{"compound": "tetragonal GaNi9Zr2", "space_group": "P4/mmm", "method": "r²SCAN", "resistivity × MFP, worst axis [×10⁻¹⁶ Ω m²]": 41.9, "degree of transport spin polarisation [%]": 17}
{"compound": "AlCu2", "system": "(001)-oriented slab, around 11 angstroms thick, outermost aluminum swapped out for tin", "method": "LDA", "work function [eV]": 4.64}
{"compound": "trigonal CV2", "space_group": "P-3m1", "system": "+3% uniaxial strain parallel to [0001]", "method": "PET-OMat-S (machine-learned potential)", "remark": "without LO-TO splitting", "highest-frequency Γ mode without LO–TO splitting [cm⁻¹]": 660}
{"compound": "Y2PtAuIn4", "space_group": "Amm2", "method": "r²SCAN", "electronic density of states N(E_F) with SO coupling [per eV per atom]": 0.25}
{"compound": "orthorhombic zinc diselenite", "space_group": "Pbcn", "system": "Li_i center, equilibrated with the crystal's decomposition phases", "method": "r2SCAN with HSE06 band edges", "remark": "further charges may be stable", "ΔE_f(q = +1) with the Fermi energy at the VBM [eV]": -0.73}
{"compound": "Nb2Co7", "space_group": "Fmmm", "method": "r²SCAN", "mean force-constant self-term for Nb [N/m]": 135, "mean force-constant self-term for Co [N/m]": 153}
{"compound": "orthorhombic SnPd4Sb", "space_group": "Pnma", "method": "r²SCAN", "resistivity × MFP, worst axis [×10⁻¹⁶ Ω m²]": 19.3}
{"compound": "hexagonal Sc4GeN3", "space_group": "P63/mmc", "system": "Sn_Ge center, Sn doping level: 25%", "method": "r²SCAN", "lattice constant a [angstrom]": 3.219, "unit-cell parameter c [angstrom]": 24.10, "average nearest-neighbor distance at the 12-coordinate dopant site [angstrom]": 3.148, "volume change per atom [%]": 1.400}
{"compound": "trigonal Mg2SrF6", "space_group": "P-31m", "method": "HSE06+BSE", "binding energy of the first direct exciton [eV]": 1.728, "optical gap (lowest bright exciton) [eV]": 7.690, "n_BSE(589 nm)": 1.452}
{"compound": "rhombohedral Al2Au2Mg2Ca", "space_group": "R-3m", "method": "r²SCAN", "unscreened free-electron (Drude) plasma energy [eV]": 5.88, "unscreened plasma energy (minimum over polarisation directions) [eV]": 5.17, "lowest bulk plasmon energy [eV]": 12.32, "−ε_1/ε_2 at 633 nm": 0.89, "solar absorptance of an opaque sample [%]": 34, "light transmittance τ_v of a 10 nm layer [%]": 49}
{"compound": "θ-alumina", "system": "interstitial Fe diffusion, q = +1, unpaired electrons: 3", "method": "RPA+ on HSE06's orbitals", "remark": "this method missed its lab check", "energy barrier to migration along [0 1 0] [eV]": 0.24}
{"compound": "Sr11GaSb9", "space_group": "Iba2", "method": "r2SCAN+rVV10", "ρ [g/cm³]": 4.99, "energy relative to competing phases [meV/atom]": -15, "cohesive energy [eV per atom]": 3.58}
{"compound": "6H-perovskite Os2ZnBa3O9", "system": "Os-189 Mossbauer data", "method": "r²SCAN", "Os isomer shift relative to a ¹⁸⁹Ir source [mm/s]": -0.15}
{"compound": "TiMoSb4", "space_group": "Cm", "method": "r²SCAN", "occupation n_3d per Ti atom": 3.0, "occupied Ti 3d band centre relative to E_F [eV]": -1.65, "occupation n_4d per Mo atom": 5.5, "occupied Mo 4d band centre relative to E_F [eV]": -2.48, "occupation n_5s per Sb atom": 1.6, "occupied Sb 5s band centre relative to E_F [eV]": -9.59}
{"compound": "monoclinic WNbS4", "space_group": "Cm", "method": "LAK", "calculated electronic band gap [eV]": 0.00}
{"compound": "orthorhombic Pd2AgF11", "space_group": "Ibam", "method": "r2SCAN+rVV10", "in-plane electron effective mass [mₑ]": 13, "conduction-band density-of-states effective mass [mₑ]": 9.2, "CB effective density of states at room temperature [cm⁻³]": 7e+20, "energy separation between the two lowest conduction bands [eV]": 0.00, "effective hole mass [mₑ]": 11, "in-plane hole effective mass m*_h,∥ [mₑ]": 11}
{"compound": "AgZn8Ga5", "space_group": "I-4", "method": "r²SCAN", "L*": 91, "CIELAB a* (+ red, − green)": 0.00, "CIELAB b*": 0.00, "chroma in the CIE L*a*b* colour space": 0.00}
{"compound": "orthorhombic Pt2PdCuO6", "space_group": "Cmmm", "method": "r²SCAN", "Pd–O nearest-neighbor distance [angstrom]": 1.96, "Pt–O nearest-neighbor distance [angstrom]": 2.00, "Cu–O nearest-neighbor distance [angstrom]": 2.13}
{"compound": "Cu6FeGeSe8", "space_group": "F-43m", "method": "HSE", "calculated band gap in one spin channel [eV]": 1.01}
{"compound": "monoclinic XeF3", "space_group": "P21/c", "method": "r2SCAN+rVV10 shifted to the HSE06 gap", "real part of the refractive index for E ∥ b at 589 nm": 1.69, "n at 589 nm along the indicatrix axis 43° from the crystallographic c axis": 1.77, "refractive index n at 45° from [100] (λ = 589 nm)": 1.86}
{"compound": "C3H12NNaO8P2", "space_group": "P-1", "system": "(001) surface, ending in H over O (out of HO), H (out of HO), HO and 2 H", "method": "r2SCAN+rVV10", "surface energy [J/m^2]": 0.26}
{"compound": "Ag2PdRuF8", "space_group": "P-1", "method": "r²SCAN", "ΔE_f [eV per atom]": -1.57}
{"compound": "trigonal Al2NiSi", "space_group": "P-3m1", "method": "r²SCAN", "occupation n_3d per Ni atom": 8.9, "occupied Ni 3d band centre relative to E_F [eV]": -2.90, "occupation n_3p per Al atom": 2.1, "occupied Al 3p band centre relative to E_F [eV]": -4.16, "occupation n_3p per Si atom": 3.0, "occupied Si 3p band centre relative to E_F [eV]": -3.92}
{"compound": "SrCuF4", "space_group": "I41/a", "method": "r²SCAN", "calculated electronic band gap [eV]": 1.80}